Calculated properties

| Compound | Symmetry | Method | Unit-cell volume (hexagonal axes) [Å³] | Number of atoms in the cell |
|---|---|---|---|---|
| ZnCd₃S₃Te | R3m | PET-MAD-S 1.6 (machine-learned potential) | 623.9 | 24 |